monoclinic cadmium manganese sulfide (CdMnS2) [Cm]; LDA; cell volume V 173.5 Å³; number of formula units Z 2
In2SiO3 [Pmma]; r2SCAN; cell volume V 210.6 Å³; number of atoms in the cell 12
bcc Na; PBE; cell volume V 74.63 Å³; number of atoms in the cell 2
orthorhombic Mg2BeSTe2 [Imm2]; PBEsol; cell volume V (12 atoms) 308.5 Å³
trigonal strontium cadmium antimonide (SrCd2Sb2) [P-3m1]; PET-MAD-S 1.6 (machine-learned potential); cell volume V (Z = 1) 153.3 Å³; volume per atom 30.67 Å³
monoclinic tantalum sulfide (TaS5) [P2_1/m]; r²SCAN+rVV10; cell volume V 256.8 Å³; number of formula units Z 2
AuCuF6 [R-3]; r2SCAN; cell volume V (hexagonal axes, Z = 3) 330.9 Å³; volume per atom 13.79 Å³
hexagonal Ag-Ti compound AgTi5 [P-6m2]; PBEsol; cell volume V (6 atoms) 100.1 Å³; volume per atom 16.68 Å³
GaI3O9 [P63]; r²SCAN+D3(BJ)-ATM; cell volume V (26 atoms) 376.9 Å³
orthorhombic Sr2Mn3AsP3 [Imm2]; r2SCAN; cell volume V (Z = 4) 748.4 Å³
tetragonal Mo-Al compound Mo2Al3 [I4/mmm]; OFR2; cell volume V 151.1 Å³; number of formula units Z 2
monoclinic Ge2Sb2SeTe4 [Cm]; PET-OMat-S (machine-learned potential); cell volume V (18 atoms) 563.2 Å³
tetragonal Ba-Zn-Pt-Au compound BaZn2PtAu [I4mm]; optB88-vdW; cell volume V 223.8 Å³; number of formula units Z 2
monoclinic bismuth ruthenium oxide (Bi7Ru3O18) [Cm]; r2SCAN; cell volume V 1557 Å³; number of atoms in the cell 112; volume per atom 13.90 Å³
NaNbS2 [P63/mmc]; PBE; cell volume V (8 atoms) 144.6 Å³
orthorhombic iron nickel bismuth oxide (FeNiBi2O8) [Imm2]; PBE+U; cell volume V (24 atoms) 301.0 Å³
tetragonal Nb-Al compound Nb3Al5 [P4/mmm]; PBEsol; cell volume V 128.5 Å³; number of formula units Z 1
orthorhombic strontium indium rhodium oxide (SrInRhO4) [Pnma]; r2SCAN; cell volume V 347.2 Å³; number of formula units Z 4; volume per atom 12.40 Å³
monoclinic FeSbSe [P2_1/c]; r2SCAN; cell volume V (12 atoms) 215.8 Å³
orthorhombic Ca-La-Ir-Ga compound CaLaIrGa [Amm2]; HSE06; cell volume V (Z = 2) 200.4 Å³
monoclinic Pt4GeSi3 [Pm]; PBEsol; cell volume V (8 atoms) 122.2 Å³
hexagonal Al-Sn compound AlSn [P-6m2]; PBE; cell volume V 50.77 Å³; number of formula units Z 1
orthorhombic Ba-Mg-Sn compound Ba3MgSn3 [Pmmn]; r2SCAN; cell volume V 520.5 Å³; number of formula units Z 2
CaSrTi2O6 [P4mm]; SevenNet-l3i5 (machine-learned potential); cell volume V (10 atoms) 122.1 Å³